Calculated properties

tetragonal BaSr3Pd in I4mm by AM05 → unit cell volume (Z = 2) 458.5 Å³
tetragonal Pt5AgSi in P4/mmm by DFT-PBEsol → volume of the unit cell (7 atoms) 107.5 Å³
tetragonal Cu3Be in P4/mmm by DFT-r2SCAN → unit cell volume 41.88 Å³, number of formula units Z 1
CuCoPd2As2 in P-4m2 by DFT-PBEsol → unit cell volume (6 atoms) 83.82 Å³, volume per atom 13.97 Å³
tetragonal PaBeCSb in P4/nmm by DFT-r2SCAN → unit cell volume 149.4 Å³, number of formula units Z 2, volume per atom 18.67 Å³
triclinic C18H12N2S2 in P-1 by r²SCAN+D3(BJ)-ATM → unit cell volume (Z = 1) 357.1 Å³
monoclinic GeSi5 in C2/m by DFT-PBEsol → volume of the unit cell (24 atoms) 490.5 Å³
cubic ZrZnCoAl in F-43m by HISS → unit-cell volume 231.8 Å³, number of atoms in the cell 16